DFT results

[r2SCANh] ZnAlON in I212121: unit-cell volume (Z = 4) = 175.8 Å³